| formula | space group | case | functional | remark | result |
|---|---|---|---|---|---|
| Al$_3$Dy | No. 166 | - | DFT-r2SCAN | - | C$_V$ at 50 K 17.6 J/(mol K); C$_V$ at 100 K 50.4 J/(mol K); C$_V$ at 200 K 81.6 J/(mol K); C$_V$ at 298 K 90.8 J/(mol K); C$_V$ at 600 K 97.6 J/(mol K); C$_V$ at 1000 K 98.8 J/(mol K) |
| Al$_2$Ni$_2$PtIrTi$_2$ | No. 115 | - | PBEsol+DMFT | - | electronic heat capacity coefficient 19.568 mJ/(mol K²) |
| Ga$_4$AuAg$_3$Ca$_2$ | No. 115 | - | DFT-r2SCAN | - | energy above the convex hull 85 meV per atom; atomisation energy per atom 3.11 eV per atom; electronic DOS g(E$_F$) 0.40 per eV per atom; bare linear specific-heat coefficient γ$_b$ 9.5 mJ/(mol K²); D$_{calc}$ 7.14 g/cm³; formation energy with SOC -0.361 eV per atom |
| Au$_3$Ni$_4$YO$_{12}$ | No. 204 | - | r²SCAN+U | - | energy above the convex hull 0.0 meV per atom; electronic DOS g(E$_F$) 0.17 per eV per atom; bare linear specific-heat coefficient γ$_b$ 8.0 mJ/(mol K²); D$_{calc}$ 9.01 g/cm³; formation energy with SOC -1.135 eV per atom |
| Ni$_2$PdFeB$_2$ | No. 42 | - | PBEsol+DMFT | not the ground state | electronic heat capacity coefficient 22.368 mJ/(mol K²) |
| Bi2MoO6 | Pca21 | - | DFT-r2SCAN | - | C$_V$ at 50 K 44.1 J/(mol K); C$_V$ at 100 K 89.1 J/(mol K); C$_V$ at 200 K 147.6 J/(mol K); C$_V$ at 298 K 177.3 J/(mol K); C$_V$ at 600 K 209.7 J/(mol K); C$_V$ at 1000 K 218.7 J/(mol K) |
| AuCaSrAs | No. 216 | - | r²SCAN+rVV10 | - | C$_V$ at 50 K 51.2 J/(mol K); C$_V$ at 100 K 80.8 J/(mol K); C$_V$ at 200 K 94.4 J/(mol K); C$_V$ at 298 K 97.2 J/(mol K); C$_V$ at 600 K 99.2 J/(mol K); C$_V$ at 1000 K 99.6 J/(mol K) |
| PtNiMg$_4$S$_8$ | No. 12 | +0.8% uniaxial strain along [100] | PBEsol+DMFT | - | electronic heat capacity coefficient 9.60 mJ/(mol K²) |